HSE06 with spin–orbit coupling predicts that holes in Ba<sub>2</sub>TiSe<sub>3</sub>S in Immm, orthorhombic has a thermoelectric power (TEP) at 300 K with doping of 1e+18 per cubic centimetre of 514 μV K⁻¹, a thermoelectric power (TEP) at 300 K with doping of 1e+19 per cubic centimetre of 327 μV K⁻¹, a thermoelectric power (TEP) at 300 K with doping of 1e+20 per cubic centimetre of 164 μV K⁻¹ and a thermoelectric power (TEP) at 300 K with doping of 1e+21 per cubic centimetre of 52 μV K⁻¹. HSE06 with spin–orbit coupling gives holes in CuGa<sub>3</sub>As<sub>2</sub>Te<sub>2</sub> in P-4m2, tetragonal a thermoelectric power (TEP) at 300 K with doping of 1e+18 per cubic centimetre of 346 μV K⁻¹, a thermoelectric power (TEP) at 300 K with doping of 1e+19 per cubic centimetre of 186 μV K⁻¹, a thermoelectric power (TEP) at 300 K with doping of 1e+20 per cubic centimetre of 97 μV K⁻¹ and a thermoelectric power (TEP) at 300 K with doping of 1e+21 per cubic centimetre of 45 μV K⁻¹. HSE06 with spin–orbit coupling predicts that holes in Ba<sub>3</sub>V<sub>2</sub>Se<sub>8</sub> in R-3m, rhombohedral has a thermoelectric power (TEP) at 300 K with doping of 1e+18 per cubic centimetre of 483 μV K⁻¹, a thermoelectric power (TEP) at 300 K with doping of 1e+19 per cubic centimetre of 285 μV K⁻¹, a thermoelectric power (TEP) at 300 K with doping of 1e+20 per cubic centimetre of 94 μV K⁻¹ and a thermoelectric power (TEP) at 300 K with doping of 1e+21 per cubic centimetre of 48 μV K⁻¹. HSE06 with spin–orbit coupling gives electrons in the conduction band of YCuMgTe<sub>3</sub> in P2<sub>1</sub>/m, monoclinic a thermoelectric power (TEP) at 300 K with doping of 1e+18 per cubic centimetre of -399 μV K⁻¹, a thermoelectric power (TEP) at 300 K with doping of 1e+19 per cubic centimetre of -208 μV K⁻¹, a thermoelectric power (TEP) at 300 K with doping of 1e+20 per cubic centimetre of -64 μV K⁻¹ and a thermoelectric power (TEP) at 300 K with doping of 1e+21 per cubic centimetre of -28 μV K⁻¹. HSE06 with spin–orbit coupling predicts that holes in Ca2AlTaO6 in P21/c has a thermoelectric power (TEP) at 300 K with doping of 1e+18 per cubic centimetre of 776 μV K⁻¹, a thermoelectric power (TEP) at 300 K with doping of 1e+19 per cubic centimetre of 577 μV K⁻¹, a thermoelectric power (TEP) at 300 K with doping of 1e+20 per cubic centimetre of 380 μV K⁻¹ and a thermoelectric power (TEP) at 300 K with doping of 1e+21 per cubic centimetre of 193 μV K⁻¹. HSE06 with spin–orbit coupling gives electrons in the conduction band of KOH in P2<sub>1</sub>/c, monoclinic a thermoelectric power (TEP) at 300 K with doping of 1e+18 per cubic centimetre of -394 μV K⁻¹, a thermoelectric power (TEP) at 300 K with doping of 1e+19 per cubic centimetre of -204 μV K⁻¹ and a thermoelectric power (TEP) at 300 K with doping of 1e+20 per cubic centimetre of -63 μV K⁻¹. HSE06 with spin–orbit coupling predicts that electrons in the conduction band of BaSnO<sub>2</sub> in P2<sub>1</sub>/c, monoclinic has a thermoelectric power (TEP) at 300 K with doping of 1e+18 per cubic centimetre of -453 μV K⁻¹, a thermoelectric power (TEP) at 300 K with doping of 1e+19 per cubic centimetre of -260 μV K⁻¹, a thermoelectric power (TEP) at 300 K with doping of 1e+20 per cubic centimetre of -100 μV K⁻¹ and a thermoelectric power (TEP) at 300 K with doping of 1e+21 per cubic centimetre of -30 μV K⁻¹. HSE06 with spin–orbit coupling gives holes in delta-UO<sub>3</sub> a thermoelectric power (TEP) at 300 K with doping of 1e+18 per cubic centimetre of 512 μV K⁻¹, a thermoelectric power (TEP) at 300 K with doping of 1e+19 per cubic centimetre of 316 μV K⁻¹, a thermoelectric power (TEP) at 300 K with doping of 1e+20 per cubic centimetre of 138 μV K⁻¹ and a thermoelectric power (TEP) at 300 K with doping of 1e+21 per cubic centimetre of 36 μV K⁻¹.